Within DFT (PBEsol), HfPbGe2O8 (P2/m) (remark: without LO-TO splitting) is found to have an ω_max(Γ) of 782 cm^-1.
Within MACE-MPA-0 (machine-learned potential), InCo2AsP (Fmm2) (remark: doubtful: it relaxed to a cell whose proportions differ from the given one's by over 8%; without LO-TO splitting) is found to have an ω_max(Γ) of 272 cm^-1.
Within r2SCAN+D3(BJ)-ATM, Cs2O8IBr (I-4m2, No. 119) (+0.5% biaxial strain parallel to (001)) (remark: without LO-TO splitting) is found to have an ω_max(Γ) of 893 cm^-1.
Hf (hafnium) (P6/mmm, No. 191) was studied in r2SCAN meta-GGA (remark: without LO-TO splitting), where its ω_max(Γ) equals 118 cm^-1.
Within r2SCAN meta-GGA, Ba2AgSbO6 (I4/m, No. 87) (remark: without LO-TO splitting) is found to have an ω_max(Γ) of 679 cm^-1.
SrHgIn2Ge (I4mm, No. 107) (-0.8% biaxial strain parallel to (110)) was studied in PET-MAD-S 1.6 (machine-learned potential) (remark: without LO-TO splitting), where its ω_max(Γ) equals 183 cm^-1.
Within PET-OMat-S (machine-learned potential), MgBeZn2S4 (R3m, No. 160) (remark: without LO-TO splitting) is found to have an ω_max(Γ) of 585 cm^-1.
Al2SSeTe (Cm) was studied in SevenNet-l3i5 (machine-learned potential) (remark: without LO-TO splitting), where its ω_max(Γ) equals 390 cm^-1.
PbSiGe6 (I-4, No. 82) (+2% biaxial strain parallel to (001)) was studied in GFN1-xTB (tight binding) (remark: without LO-TO splitting), where its ω_max(Γ) equals 265 cm^-1.
VIn3O4Cl4 (Fmm2, No. 42) was studied in HSE06+D3(BJ) (remark: without LO-TO splitting), where its ω_max(Γ) equals 669 cm^-1.
Within DFT (PBEsol), Ge2SnS2Se (P3m1) (remark: without LO-TO splitting) is found to have an ω_max(Γ) of 249 cm^-1.
Within r2SCAN meta-GGA, Zr3Fe (C2/m, No. 12) (remark: without LO-TO splitting) is found to have an ω_max(Γ) of 208 cm^-1.